Simulation summary

PtSn4-type IrSn4 | PBEsol | unit cell volume 455.1 Å³ | number of atoms in the cell 20 | volume per atom 22.76 Å³